Simulation summary

Crystal	Symmetry	Case	Theory	Result
BeAlF<sub>5</sub>	C2/c	-	r2SCAN	electron mass (along b) 0.61 m_e; electron mass (across that direction) 0.60 m_e
CuMgRhF6	P42nm	at 300 K	r2SCAN	lattice thermal conductivity within one 100 nm grain (a) 2.6 W/(m K); lattice thermal conductivity within one 100 nm grain (b) 2.6 W/(m K); lattice thermal conductivity within one 100 nm grain (c) 2.4 W/(m K)